r2SCAN + spin-orbit coupling run on LiClO₄ (lithium perchlorate) (No. 62), holes finished: peak τ-scaled power factor σS²/τ at 300 K = 15 ×10¹⁰ W/(m K² s), peak τ-scaled power factor σS²/τ at 600 K = 22 ×10¹⁰ W/(m K² s), peak τ-scaled power factor σS²/τ at 900 K = 23 ×10¹⁰ W/(m K² s)
r2SCAN + spin-orbit coupling run on BiCdSe2I (C2/m), holes (remark: The undoped crystal's own electrons and holes change the coefficient by 10 μV/K or more up to 10¹⁸ per cm³ at 900 K, and the second set's often at heavier doping and lower temperature too. Those values hang on the gap, and on giving electrons and holes the same relaxation time. r2SCAN usually makes a gap too narrow. HSE06 gives these bands a gap of 1.58 eV) finished: peak τ-scaled power factor σS²/τ at 300 K = 20 ×10¹⁰ W/(m K² s), peak τ-scaled power factor σS²/τ at 600 K = 43 ×10¹⁰ W/(m K² s), peak τ-scaled power factor σS²/τ at 900 K = 57 ×10¹⁰ W/(m K² s)
HSE06 + spin-orbit coupling run on TaLaBa₂O₆ (No. 14), electrons finished: peak τ-scaled power factor σS²/τ at 300 K = 14 ×10¹⁰ W/(m K² s), peak τ-scaled power factor σS²/τ at 600 K = 45 ×10¹⁰ W/(m K² s), peak τ-scaled power factor σS²/τ at 900 K = 76 ×10¹⁰ W/(m K² s)
HSE06 run on PrRhGe3 (I4mm), holes finished: peak τ-scaled power factor σS²/τ at 300 K = 0.015 ×10¹⁰ W/(m K² s), peak τ-scaled power factor σS²/τ at 600 K = 0.012 ×10¹⁰ W/(m K² s), peak τ-scaled power factor σS²/τ at 900 K = 0.018 ×10¹⁰ W/(m K² s)
HSE06 + spin-orbit coupling run on Ba2CuO2Br (R-3m), electrons finished: peak τ-scaled power factor σS²/τ at 300 K = 13 ×10¹⁰ W/(m K² s), peak τ-scaled power factor σS²/τ at 600 K = 31 ×10¹⁰ W/(m K² s), peak τ-scaled power factor σS²/τ at 900 K = 43 ×10¹⁰ W/(m K² s)
HSE06 + spin-orbit coupling run on CaTaO₂N (calcium tantalum oxynitride) (No. 26), holes finished: peak τ-scaled power factor σS²/τ at 300 K = 25 ×10¹⁰ W/(m K² s), peak τ-scaled power factor σS²/τ at 600 K = 40 ×10¹⁰ W/(m K² s), peak τ-scaled power factor σS²/τ at 900 K = 55 ×10¹⁰ W/(m K² s)
HSE06 + spin-orbit coupling run on Al₂MgTe₃Se (No. 1), holes finished: peak τ-scaled power factor σS²/τ at 300 K under the constraint abs(S) ≥ 100 μV K⁻¹ = 12 ×10¹⁰ W/(m K² s)
r2SCAN + spin-orbit coupling run on AgGaSe₂O₈ (No. 12), electrons finished: peak τ-scaled power factor σS²/τ at 300 K = 2.7 ×10¹⁰ W/(m K² s), peak τ-scaled power factor σS²/τ at 600 K = 7.6 ×10¹⁰ W/(m K² s), peak τ-scaled power factor σS²/τ at 900 K = 14 ×10¹⁰ W/(m K² s)
r2SCAN + spin-orbit coupling run on Cu₂AgSbSe₄ (No. 121), electrons (remark: The undoped crystal's own electrons and holes change the coefficient by 10 μV/K or more up to 10²⁰ per cm³ at 300 K, up to 10²⁰ at 600 K and up to 10²¹ at 900 K, and the second set's often at heavier doping and lower temperature too. Those values, of which some even have their sign reversed, hang on the overlap, and on giving electrons and holes the same relaxation time. r2SCAN can close a real gap) finished: peak τ-scaled power factor σS²/τ at 300 K = 4.1 ×10¹⁰ W/(m K² s), peak τ-scaled power factor σS²/τ at 600 K = 12 ×10¹⁰ W/(m K² s), peak τ-scaled power factor σS²/τ at 900 K = 17 ×10¹⁰ W/(m K² s)
HSE06 + spin-orbit coupling run on BaCu3InS4 (Ama2), holes finished: peak τ-scaled power factor σS²/τ at 300 K = 15 ×10¹⁰ W/(m K² s), peak τ-scaled power factor σS²/τ at 600 K = 28 ×10¹⁰ W/(m K² s), peak τ-scaled power factor σS²/τ at 900 K = 34 ×10¹⁰ W/(m K² s)
r2SCAN + spin-orbit coupling run on SnKSb (No. 186), holes (remark: The undoped crystal's own electrons and holes change the coefficient by 10 μV/K or more up to 10¹⁸ per cm³ at 600 K and up to 10¹⁹ at 900 K, and the second set's often at heavier doping and lower temperature too. Those values, of which some even have their sign reversed, hang on the gap, and on giving electrons and holes the same relaxation time. r2SCAN usually makes a gap too narrow. HSE06 gives these bands a gap of 0.64 eV) finished: peak τ-scaled power factor σS²/τ at 300 K under the constraint abs(S) ≥ 100 μV K⁻¹ = 3.0 ×10¹⁰ W/(m K² s)
r2SCAN + spin-orbit coupling run on BiInO₃ (bismuth indate) (No. 54), electrons finished: peak τ-scaled power factor σS²/τ at 300 K = 2.4 ×10¹⁰ W/(m K² s), peak τ-scaled power factor σS²/τ at 600 K = 6.6 ×10¹⁰ W/(m K² s), peak τ-scaled power factor σS²/τ at 900 K = 12 ×10¹⁰ W/(m K² s)